Simulation summary

We ran r2SCAN on Ca₅Bi₂O₂ [P4/mmm, #123] (+3.6% isotropic strain within the (001) plane) and found that its computed lowest direct band-gap energy E_dir is 1.262 eV.

When valence-band holes in delafossite AgInO₂ is calculated with r2SCAN+SOC (remark: The undoped crystal's own electrons and holes change the coefficient by 10 μV/K or more up to 10¹⁸ per cm³ at 600 K and up to 10¹⁹ at 900 K, and the second set's often at heavier doping and lower temperature too. Those values, of which some even have their sign reversed, hang on the gap, and on giving electrons and holes the same relaxation time. r2SCAN usually makes a gap too narrow. HSE06 gives these bands a gap of 1.61 eV), the (PF/τ)_max (300 K) is 46 ×10¹⁰ W/(m K² s), the (PF/τ)_max (600 K) is 79 ×10¹⁰ W/(m K² s) and the (PF/τ)_max (900 K) is 98 ×10¹⁰ W/(m K² s).

When YCu4In6 [I-42m] is calculated with r2SCAN, the reflectance at a wavelength of 450 nm is 72 %, the reflectance at a wavelength of 550 nm is 69 %, the reflectance at a wavelength of 633 nm is 70 % and the reflectance at a wavelength of 650 nm is 69 %.

We ran r2SCAN on IrTeSe₂ [P1, #1] and found that its imaginary part of the interband dielectric function at 0.5 eV is 0.00, its imaginary part of the interband dielectric function at 0.75 eV is 0.16, its imaginary part of the interband dielectric function at 1 eV is 4.0, its imaginary part of the interband dielectric function at 1.25 eV is 8.0, its imaginary part of the interband dielectric function at 1.5 eV is 11 and its imaginary part of the interband dielectric function at 2 eV is 14.

When CaFePtSi2 [I-4m2] is calculated with HSE12 (remark: without LO-TO splitting), the maximum zone-center phonon frequency (no LO-TO splitting) is 419 cm⁻¹.

We ran r2SCAN on CaAg₂TiF₈ [P2/m, #10] and found that its 46 component of the elastic stiffness tensor in Voigt notation is 2.4 GPa.

We ran r2SCAN+U on TlPbFeF₆ [P3, #143] and found that its ab-plane hole mass is 3.0 m_0 and its mh* (∥ c) is 6.3 m_0.

We ran r2SCAN on Ag2MgGeS4 [P-42m] and found that its a-axis lattice thermal conductivity at room temperature (r2SCAN, phonon BTE) is 1.36 W/(m K), its κ_lat,b (300 K, BTE, r2SCAN) is 1.36 W/(m K), its c-axis κ_lat at room temperature from first-principles Boltzmann transport (r²SCAN) is 0.82 W/(m K), its phonon MFP at 50% of cumulative κL at room temperature from the Boltzmann transport equation with r2SCAN is 5.2 nm, its κL (avg., isotopically pure, 300 K, r2SCAN-BTE) is 1.19 W/(m K) and its fractional four-phonon contribution to the inverse lifetime of heat-carrying phonons at room temperature from Boltzmann transport theory at the r2SCAN level is 26.5 %.